DFT results

| Compound | Symmetry | Method | Result |
|---|---|---|---|
| tetragonal LaPd2Ge2 | I4/mmm, #139 | r²SCAN | unit cell volume (Z = 2) 194.7 Å³ |
| tetragonal InGa2BN4 | P-4m2, #115 | MACE-MPA-0 (machine-learned potential) | unit cell volume 86.43 Å³; number of formula units Z 1; volume per atom 10.80 Å³ |
| orthorhombic TaV2Cr4Mo | Pmmm, #47 | r²SCAN | unit cell volume (Z = 1) 104.9 Å³ |
| ScGe3N5 | P3m1 | r²SCAN | unit cell volume 103.0 Å³; number of formula units Z 1; volume per atom 11.45 Å³ |